First-principles data

[WC] Hg2Zn2SeTe3(11-20) in P3m1, 8.7 Å thick layer: calculated band gap = 1.17 eV
[r²SCAN with HSE06 band edges] α-FeSi2 on Si(001), with segregated Mo (remark: this method failed its lab check): electron barrier = 0.61 eV, hole barrier = 0.51 eV
[r²SCAN+rVV10] DySb3Se6 in P2_1/m (remark: 4f levels left out): calculated band gap = 0.75 eV
[SG4] Ge5SiC2 in R3m: volume = 16.4 Å³ per atom